DFT results

Task: estimate the DFT-r2SCAN result for PrCu2Ga [Fm-3m] (remark: 4f moments left out).
Answer: net spin moment 0.00 μB/atom